[PBEsol] hexagonal Na3Sb (P6_3/mmc, #194): theoretical energy band gap = 0.42 eV [lab value: band gap 1.1 eV (hexagonal, n-type photocathode)]
[r2SCAN] ScBe2Si2 (I4/mmm, #139): calculated density = 2.91 g/cc, crystal binding energy relative to isolated atoms = 4.44 eV atom⁻¹, DOS at the Fermi level = 0.34 per eV per atom
[r2SCAN] Mg4ZnO5 (I4/m, #87), spin-paired calculation: calculated density = 4.30 g/cc, crystal binding energy relative to isolated atoms = 4.94 eV atom⁻¹
[PBEsol] TiGeO4 (Cmmm, #65) (remark: doubtful): static dielectric constant ε_0 = 65.5